Computed values

Task: estimate the r2SCAN result for ZnBe7O8 in No. 156.
Answer: unit cell volume 118.9 Å³ and number of atoms in the cell 16

Q: What does PBE give for SnPbSi4Ge6 in C2?
A: The cell volume is 596.7 Å³, the number of formula units Z is 2 and the volume per atom is 24.86 Å³.

Q: What does r2SCAN give for PtCuAl in No. 216?
A: The cell volume V (12 atoms) is 196.5 Å³.

Task: estimate the r2SCAN result for Ca2Ni2Sn in Cmmm.
Answer: unit cell volume (10 atoms) 211.7 Å³ and volume per atom 21.17 Å³

Q: What does PBEsol give for ZrWN in P3m1?
A: The unit cell volume is 41.12 Å³, the number of formula units Z is 1 and the volume per atom is 13.71 Å³.

Q: What does PET-OMAD-S (machine-learned potential) give for Ga3AlAs4 in No. 160?
A: The volume of the unit cell (hexagonal axes) is 546.5 Å³ and the number of formula units Z is 3.

Q: What does LDA give for ZnTl2Se4 in I-42m?
A: The volume of the conventional unit cell (14 atoms) is 375.6 Å³.

Q: What does SG4 give for Ga4Al3SbAs6 in No. 160?
A: The unit-cell volume (hexagonal axes, Z = 3) is 987.5 Å³ and the volume per atom is 23.51 Å³.

Task: estimate the PET-OMAD-S (machine-learned potential) result for NbTi2Ru3 in No. 123.
Answer: volume of the unit cell (6 atoms) 87.30 Å³

Task: estimate the rSCAN result for LaSnPb2 in P4/mmm.
Answer: cell volume 117.6 Å³, number of atoms in the cell 4 and volume per atom 29.41 Å³

Q: What does r2SCAN give for Sc6Ru5Pt in No. 71?
A: The cell volume (Z = 2) is 394.3 Å³.

Task: estimate the PBEsol result for polar orthorhombic ZrO2.
Answer: cell volume V 134.8 Å³, number of formula units Z 4 and volume per atom 11.24 Å³

Task: estimate the rev-vdW-DF2 result for Ge3S4Se2 in No. 156.
Answer: volume of the conventional unit cell (Z = 1) 189.8 Å³

Task: estimate the r2SCAN+rVV10 result for ordered K0.2Na0.8Br in No. 12.
Answer: volume of the unit cell (20 atoms) 548.8 Å³

Q: What does MS0 give for Ag2In2SeTe3 in C2?
A: The cell volume (16 atoms) is 511.3 Å³.

Task: estimate the PBE0 result for cryolite-type K3YF6 in No. 14.
Answer: unit-cell volume (Z = 2) 379.8 Å³ and volume per atom 18.99 Å³

Task: estimate the r2SCAN result for Cs2NiCl5 in No. 107.
Answer: unit-cell volume (Z = 2) 527.5 Å³ and volume per atom 32.97 Å³

Task: estimate the PET-OMat-S (machine-learned potential) result for W3Ti2Si2C7 in R3m.
Answer: unit cell volume (hexagonal axes) 518.0 Å³ and number of formula units Z 3

Task: estimate the PBEsol result for CrPt in P4/mmm.
Answer: volume of the conventional unit cell 26.38 Å³ and number of atoms in the cell 2

Task: estimate the PBE result for Al2InN3 in No. 71.
Answer: conventional cell volume (12 atoms) 121.0 Å³ and volume per atom 10.08 Å³

Q: What does r2SCAN+rVV10 give for Ag2ZnIn2S5 in Cm?
A: The unit cell volume is 462.6 Å³, the number of atoms in the cell is 20 and the volume per atom is 23.13 Å³.

Task: estimate the r2SCAN+rVV10 result for C10H10B2N4 in No. 11.
Answer: cell volume (52 atoms) 514.3 Å³

Q: What does PBEsol give for PbSb in No. 123?
A: The unit cell volume is 61.01 Å³ and the number of formula units Z is 1.

Q: What does PET-OMAD-S (machine-learned potential) give for PbSrTa2O6 in No. 123?
A: The volume of the unit cell is 130.7 Å³, the number of atoms in the cell is 10 and the volume per atom is 13.07 Å³.

Q: What does PBEsol give for Rb3TlCl4 in I4/mmm?
A: The unit cell volume (16 atoms) is 544.4 Å³.

Q: What does PBE give for eta-carbide W4Ni2C?
A: The volume of the unit cell is 1449 Å³ and the number of atoms in the cell is 112.

Q: What does LDA give for BaHgP in No. 194?
A: The unit cell volume is 153.5 Å³, the number of formula units Z is 2 and the volume per atom is 25.59 Å³.

Q: What does rev-vdW-DF2 give for CuO in No. 129?
A: The unit cell volume is 47.24 Å³ and the number of atoms in the cell is 4.

Q: What does r2SCAN give for Ni2Ga3 in P-3m1?
A: The volume of the unit cell (5 atoms) is 67.90 Å³ and the volume per atom is 13.58 Å³.

Q: What does r2SCAN give for ZrCu2Si2 in No. 139?
A: The cell volume V is 142.4 Å³ and the number of formula units Z is 2.

Task: estimate the PET-OMat-S (machine-learned potential) result for Y6TeS12 in No. 148.
Answer: conventional cell volume (hexagonal axes) 1371 Å³ and number of formula units Z 3

Q: What does PBEsol give for CaMoS4 in No. 88?
A: The volume of the conventional unit cell is 554.8 Å³ and the number of formula units Z is 4.